| crystal | symmetry | theory | result |
|---|---|---|---|
| ErVO3 | Pnma | r2SCAN+U | G-modulus 91 GPa |
| Al2Au2Mg | Pmmn, #59 | r²SCAN | G-modulus 42.2 GPa; elastic modulus 111 GPa; Poisson's ratio 0.32; volumetric mass density 8.71 g/cc; modulus of hydrostatic compression 104 GPa; A^U 0.51 |